* ScYInGa (space group P4mm): vdW-DF3-opt2 unit cell volume 88.20 Å³, number of atoms in the cell 4
* Ni₃Nb (space group P6₃/mmc): mBEEF unit cell volume 94.90 Å³, number of atoms in the cell 8
* MgSr₇Ba₂₄O₃₂ (space group R3m): r2SCAN0 unit cell volume (hexagonal axes, 192 atoms) 3865 Å³
* TiSi₄C₅ (space group I4̄m2): PET-OMat-S (machine-learned potential) unit cell volume 221.0 Å³, number of formula units Z 2
* V₄O₄Cl (space group Pmmn): r2SCAN+rVV10 unit cell volume (Z = 2) 213.3 Å³, volume per atom 11.85 Å³
* BiCuSn4Te6 (space group P63): r2SCAN unit cell volume (24 atoms) 829.7 Å³
* Pt₂NbSc (space group Amm2): MACE-MPA-0 (machine-learned potential) unit cell volume (Z = 2) 140.7 Å³
* YScVAsO8 (space group I-4m2): PET-OMat-S+D3(BJ) (machine-learned potential) unit cell volume (Z = 2) 303.7 Å³, volume per atom 12.66 Å³
* Sn₆C₅Ge (space group P3m1): rev-vdW-DF2 unit cell volume 216.3 Å³, number of formula units Z 1
* zircon-type holmium orthovanadate: vdW-DF3-opt2 unit cell volume 315.6 Å³, number of atoms in the cell 24
* NdLuF6 (space group P321): r2SCAN unit cell volume 287.0 Å³, number of atoms in the cell 24
* Al₂Au₂Ba (space group P4/nmm): r2SCAN unit cell volume (10 atoms) 226.7 Å³
* Ta₂ScLuO₈ (space group P2): r2SCAN unit cell volume 144.2 Å³, number of atoms in the cell 12
* ordered Ni₃Si₀.₅Ge₀.₅ (space group R3̄m): MACE-MPA-0 (machine-learned potential) unit cell volume (hexagonal axes, 48 atoms) 533.0 Å³
* Ni₅Lu (space group P6/mmm): r2SCAN unit cell volume 77.46 Å³, number of atoms in the cell 6
* InLaPt2Al2 (space group P-3m1): PBEsol unit cell volume 118.1 Å³, number of atoms in the cell 6, volume per atom 19.69 Å³
* Sn₂Si₃Ge₅ (space group I4̄m2): SCAN unit cell volume 480.7 Å³, number of formula units Z 2
* BiAl₄Ni₈Sb₃ (space group Cm): optB88-vdW unit cell volume (Z = 2) 498.6 Å³
* NbTaCN (space group P3m1): PBE unit cell volume 54.52 Å³, number of atoms in the cell 4
* SnLaSbO₆ (space group P312): MACE-MPA-0 (machine-learned potential) unit cell volume (Z = 1) 131.5 Å³
* TiGe (space group F-43m): PBE unit cell volume 199.8 Å³, number of formula units Z 4
* Mg₂CaAsP (space group Cmmm): GAM unit cell volume (Z = 4) 444.1 Å³, volume per atom 22.21 Å³
* NbRbSe₃ (space group Cmc2₁): SOGGA11 (remark: doubtful: it relaxed to a cell whose proportions differ from the given one's by over 8%) unit cell volume (Z = 4) 755.7 Å³, volume per atom 37.78 Å³
* Hf4TaMo3Ge4 (space group Pm): BEEF-vdW unit cell volume (Z = 1) 210.7 Å³
* PdCuTe₃ (space group P3̄m1): r2SCAN+rVV10 unit cell volume 1701 Å³, number of atoms in the cell 70
* 2H-BaNiO3 (space group P63/mmc): r2SCAN unit cell volume 132.1 Å³, number of formula units Z 2
* B-phase vanadium dioxide: r2SCAN unit cell volume 270.5 Å³, number of formula units Z 8
* Zr₃La₂Si₄ (space group P2₁/c): r2SCAN unit cell volume (18 atoms) 391.7 Å³
* MoW₂Ta (space group F4̄3m): PET-OMAD-S (machine-learned potential) unit cell volume 255.8 Å³, number of atoms in the cell 16, volume per atom 15.99 Å³
* Cr₂Se₂ClI (space group Pmm2): r2SCAN+rVV10 unit cell volume 146.1 Å³, number of formula units Z 1
* NiSi (nickel monosilicide) (space group Fm3̄m): GFN1-xTB (tight binding) unit cell volume 116.0 Å³, number of formula units Z 4
* Ni₂Li₂TeO₆ (space group C2/m): PBE+U unit cell volume 232.5 Å³, number of formula units Z 2